Calculated properties

Compound; Space group; Case; Theory; Remark; Result
SnSi3; Cm; -; PET-MAD-S 1.6 (machine-learned potential); -; lowest optical phonon at the zone centre (negative if imaginary) 64.83 cm⁻¹
MnP-type platinum monosilicide; -; under uniaxial strain of +2% in the [001] direction, other dimensions fixed; DFT-r2SCAN; -; lowest optical phonon at the zone centre (negative if imaginary) -28.64 cm⁻¹
Mg2ZnCd3Se3Te3; Cm; -; PET-MAD-S 1.6 (machine-learned potential); -; lowest optical phonon at the zone centre (negative if imaginary) 42.61 cm⁻¹
Hf4RhZn; P4/mmm; under biaxial strain of +3% in the (001) plane; MACE-MPA-0 (machine-learned potential); -; lowest optical phonon at the zone centre (negative if imaginary) 57.94 cm⁻¹
BaSr3S4; P4/mmm; -; DFT-PBEsol; -; "lowest optical phonon at the zone centre (negative if imaginary) 52.89 cm⁻¹; mean electronic relative permittivity 4.891; mean lattice thermal conductivity at 300 K 5.772 W/(m K); lattice thermal conductivity across the c axis at 300 K 6.441 W/(m K); lattice thermal conductivity along the c axis at 300 K 4.433 W/(m K); mean lattice thermal conductivity at 300 K with a single isotope of each element 5.801 W/(m K)"
Pd4Cu3Pb; I4/mmm; -; PET-MAD-S 1.6 (machine-learned potential); -; lowest optical phonon at the zone centre (negative if imaginary) 89.00 cm⁻¹
Eu3InO; Pm-3m; -; DFT-r2SCAN; -; lowest optical phonon at the zone centre (negative if imaginary) 66.01 cm⁻¹
Hg5Se4Te; Immm; -; PET-OMat-S (machine-learned potential); -; lowest optical phonon at the zone centre (negative if imaginary) -81.51 cm⁻¹
Sc2CF2; P-3m1; -; DFT-r2SCAN; -; lowest optical phonon at the zone centre (negative if imaginary) 183.5 cm⁻¹
Ra3SrS4; Cmmm; -; PET-MAD-S 1.6 (machine-learned potential); -; lowest optical phonon at the zone centre (negative if imaginary) 54.68 cm⁻¹
K2CdSnS4; I-4; external pressure of 2 GPa; DFT-PBEsol; -; "lowest optical phonon at the zone centre (negative if imaginary) 55.61 cm⁻¹; mean electronic relative permittivity 4.953; long-wavelength refractive index (mean over directions) 2.226; birefringence (extraordinary less ordinary index) -0.130"
SeO2 (selenious anhydride); Pmc21; uniaxial [010] strain of +3%; r2SCAN+D3(BJ); -; lowest optical phonon at the zone centre (negative if imaginary) 46.50 cm⁻¹
Al3SbTe2; Immm; -; DFT-PBEsol; -; lowest optical phonon at the zone centre (negative if imaginary) 74.38 cm⁻¹
Be4ZrTi; Immm; -; PET-MAD-S 1.6 (machine-learned potential); -; lowest optical phonon at the zone centre (negative if imaginary) -33.67 cm⁻¹
W2CoIr3; R-3m; -; DFT-HSE06; not the ground state; lowest optical phonon at the zone centre (negative if imaginary) -94.39 cm⁻¹
Hf2CuSn; P4/mmm; -; DFT-r2SCAN; -; lowest optical phonon at the zone centre (negative if imaginary) 91.15 cm⁻¹
SrHfPdAs2; I-4m2; at the lattice parameters of SrHfNiAs2; PET-OMat-S (machine-learned potential); -; lowest optical phonon at the zone centre (negative if imaginary) 66.68 cm⁻¹
CaMg3Sb2N6; P1; -; DFT-r2SCAN; -; "lowest optical phonon at the zone centre (negative if imaginary) 139.0 cm⁻¹; mean electronic relative permittivity 5.022; long-wavelength refractive index (mean over directions) 2.241"
InGa5N6; P3m1; -; MACE-MPA-0+D3(BJ) (machine-learned potential); -; lowest optical phonon at the zone centre (negative if imaginary) 60.18 cm⁻¹
Cu2GaBS4; I-4; uniaxial [100] strain of +3%; PET-OMAD-S+D3(BJ) (machine-learned potential); -; lowest optical phonon at the zone centre (negative if imaginary) 81.04 cm⁻¹
Ta4WMoAg2; Amm2; -; DFT-PBEsol; -; "lowest optical phonon at the zone centre (negative if imaginary) 69.50 cm⁻¹; electron-phonon coupling constant λ 0.654; electrons' mean free path at 300 K 3.062 nm"
Cd2Hg2SeTe3; P3m1; -; DFT-r2SCAN; -; lowest optical phonon at the zone centre (negative if imaginary) 18.40 cm⁻¹
Ga3Al2AsSb4; R3m; under uniaxial strain of -2.4% in the [0001] direction, other dimensions fixed; DFT-PBEsol; -; lowest optical phonon at the zone centre (negative if imaginary) 31.77 cm⁻¹
PdPtCu4Zn6; I4/mmm; -; PET-OMat-S (machine-learned potential); -; lowest optical phonon at the zone centre (negative if imaginary) 36.15 cm⁻¹